Calculated properties

PdCs3Cl5 (space group P4/mbm, #127); r2SCAN+rVV10; unit cell volume (Z = 2) 610.2 Å³
Ba4As3 (space group I-43d, #220); HSEsol; volume of the unit cell 950.3 Å³; number of formula units Z 4